Tl$_{4}$S$_{5}$Te (space group I4/m, no. 87)
functional: SevenNet-l3i5 (machine-learned potential)
unit cell volume: 527.9 Å³
number of formula units Z: 2

delta-HfN
functional: DFT-LDA
unit cell volume (8 atoms): 88.96 Å³

Mg$_{5}$ZnO$_{6}$ (space group Cmmm, no. 65)
functional: GGA-PBEsol
cell volume V (Z = 2): 225.7 Å³

In$_{2}$Al$_{3}$P$_{5}$ (space group R3m, no. 160)
functional: PET-OMat-S (machine-learned potential)
cell volume (hexagonal axes): 688.7 Å³
number of formula units Z: 3

NbZr$_{2}$C$_{2}$ (space group Immm, no. 71)
functional: SevenNet-0 (machine-learned potential)
cell volume (Z = 2): 149.1 Å³

Xe (space group Fm$\bar{3}$m, no. 225)
functional: HSE06+D3
unit cell volume (4 atoms): 288.0 Å³
volume per atom: 72.00 Å³

CoV$_{2}$O$_{6}$ (space group I4/mmm, no. 139)
functional: r²SCAN+U
unit cell volume: 978.1 Å³
number of formula units Z: 4
volume per atom: 27.17 Å³

Zr$_{3}$SeS (space group Cmcm, no. 63)
functional: r²SCAN+D3(BJ)
unit-cell volume: 406.2 Å³
number of formula units Z: 4
volume per atom: 20.31 Å³

NaO (space group Immm)
functional: SevenNet-l3i5 (machine-learned potential)
cell volume V (8 atoms): 110.5 Å³

RbNbP$_{2}$O$_{8}$ (space group C2/m, no. 12)
functional: AM05
conventional cell volume: 389.9 Å³
number of formula units Z: 2

Cs$_{4}$PdSn$_{4}$ (space group P4$_{2}$/nmc, no. 137)
functional: GGA-PBE
volume of the conventional unit cell: 815.2 Å³
number of formula units Z: 2

Ba3HfTi2O9 (space group P4mm)
functional: GGA-PBE
unit-cell volume (15 atoms): 206.0 Å³
volume per atom: 13.73 Å³